- cubic Br6 Cs2 Cu1 Y1 [Fm-3m]: PBE+SOC conventional cell volume (40 atoms) 1362 Å³
- Cd3S2Te [Imm2]: r2SCAN meta-GGA conventional cell volume (12 atoms) 340.0 Å³, volume per atom 28.33 Å³
- tetragonal Cu1 Pd2 Sc3 [P4/mmm]: r2SCAN meta-GGA cell volume V 105.4 Å³, number of atoms in the cell 6
- CdSrMgMoO6 [F-43m]: DFT (PBEsol) unit cell volume (Z = 4) 475.4 Å³